Q: What does DFT (LDA) give for MoCo2CuAl4 (R-3m)?
A: The energy of formation is -0.3 eV per atom.

Task: estimate the r²SCAN0 result for rutile-type RuO2.
Answer: energy of formation -1.3 eV per atom
Experimentally, it has a formation enthalpy of -305 kJ/mol (tetragonal, 298 K).